Computed values

Calculations on RhRuMgGe (No. 216) with DFT-r2SCAN yield an interband contribution to ε2 at 3 eV of 11 and an interband contribution to ε2 at 5 eV of 5.4.

With r2SCAN+rVV10, we obtain for BiHfTe (R-3m) an interband contribution to ε2 at 0.5 eV of 12, an interband contribution to ε2 at 0.75 eV of 18, an interband contribution to ε2 at 1 eV of 33, an interband contribution to ε2 at 1.25 eV of 21, an interband contribution to ε2 at 1.5 eV of 15 and an interband contribution to ε2 at 2 eV of 14.

With DFT-r2SCAN, we obtain for Al12Pt6Sr (No. 166) an interband contribution to ε2 at 0.5 eV of 36, an interband contribution to ε2 at 0.75 eV of 24, an interband contribution to ε2 at 1 eV of 24, an interband contribution to ε2 at 1.25 eV of 28, an interband contribution to ε2 at 1.5 eV of 31 and an interband contribution to ε2 at 2 eV of 25.

With DFT-r2SCAN, we obtain for ErRh2Ge2 (I4/mmm) an interband contribution to ε2 at 0.5 eV of 47, an interband contribution to ε2 at 0.75 eV of 39, an interband contribution to ε2 at 1 eV of 31, an interband contribution to ε2 at 1.25 eV of 24, an interband contribution to ε2 at 1.5 eV of 20 and an interband contribution to ε2 at 2 eV of 16.

With DFT-r2SCAN, we obtain for Sc2Ge (No. 62) an interband contribution to ε2 at 3 eV of 13 and an interband contribution to ε2 at 5 eV of 9.4.

With DFT-r2SCAN, we obtain for Rh7Ru5 (No. 65) an interband contribution to ε2 at 0.5 eV of 293, an interband contribution to ε2 at 0.75 eV of 125, an interband contribution to ε2 at 1 eV of 79, an interband contribution to ε2 at 1.25 eV of 65, an interband contribution to ε2 at 1.5 eV of 57 and an interband contribution to ε2 at 2 eV of 39.

With DFT-r2SCAN, we obtain for Zn3Rh4Mg (No. 166) an interband contribution to ε2 at 3 eV of 11 and an interband contribution to ε2 at 5 eV of 4.9.

Calculations on TiTa4Ir5 (P4/mmm) with DFT-r2SCAN yield an interband contribution to ε2 at 0.5 eV of 61, an interband contribution to ε2 at 0.75 eV of 29, an interband contribution to ε2 at 1 eV of 13, an interband contribution to ε2 at 1.25 eV of 7.4, an interband contribution to ε2 at 1.5 eV of 7.4 and an interband contribution to ε2 at 2 eV of 17.

Calculations on PuNi4Cd (F-43m) with DFT-r2SCAN yield an interband contribution to ε2 at 0.5 eV of 78, an interband contribution to ε2 at 0.75 eV of 61, an interband contribution to ε2 at 1 eV of 53, an interband contribution to ε2 at 1.25 eV of 38, an interband contribution to ε2 at 1.5 eV of 29 and an interband contribution to ε2 at 2 eV of 22.

With DFT-r2SCAN, we obtain for Mg3Si2 (No. 127) an interband contribution to ε2 at 0.5 eV of 15, an interband contribution to ε2 at 0.75 eV of 20, an interband contribution to ε2 at 1 eV of 13, an interband contribution to ε2 at 1.25 eV of 18, an interband contribution to ε2 at 1.5 eV of 16 and an interband contribution to ε2 at 2 eV of 27.

Calculations on SrSi (Pnma) with DFT-r2SCAN yield an interband contribution to ε2 at 0.5 eV of 6.4, an interband contribution to ε2 at 0.75 eV of 10, an interband contribution to ε2 at 1 eV of 13, an interband contribution to ε2 at 1.25 eV of 8.5, an interband contribution to ε2 at 1.5 eV of 5.2 and an interband contribution to ε2 at 2 eV of 15.

With DFT-r2SCAN, we obtain for PtPd2Rh (No. 123) an interband contribution to ε2 at 0.5 eV of 105, an interband contribution to ε2 at 0.75 eV of 65, an interband contribution to ε2 at 1 eV of 49, an interband contribution to ε2 at 1.25 eV of 41, an interband contribution to ε2 at 1.5 eV of 34 and an interband contribution to ε2 at 2 eV of 24.

Calculations on Co4FeSc (No. 216) with DFT-r2SCAN yield an interband contribution to ε2 at 0.5 eV of 59, an interband contribution to ε2 at 0.75 eV of 58, an interband contribution to ε2 at 1 eV of 61, an interband contribution to ε2 at 1.25 eV of 40, an interband contribution to ε2 at 1.5 eV of 40 and an interband contribution to ε2 at 2 eV of 21.

With DFT-r2SCAN, we obtain for Al4ZnAu3La2 (No. 115) an interband contribution to ε2 at 0.5 eV of 54, an interband contribution to ε2 at 0.75 eV of 34, an interband contribution to ε2 at 1 eV of 26, an interband contribution to ε2 at 1.25 eV of 23, an interband contribution to ε2 at 1.5 eV of 18 and an interband contribution to ε2 at 2 eV of 14.

With DFT-r2SCAN, we obtain for Ag2CaSr (No. 38) an interband contribution to ε2 at 0.5 eV of 42, an interband contribution to ε2 at 0.75 eV of 45, an interband contribution to ε2 at 1 eV of 23, an interband contribution to ε2 at 1.25 eV of 17, an interband contribution to ε2 at 1.5 eV of 12 and an interband contribution to ε2 at 2 eV of 8.8.

With DFT-r2SCAN, we obtain for BiGaSc2 (No. 63) an interband contribution to ε2 at 3 eV of 12 and an interband contribution to ε2 at 5 eV of 9.1.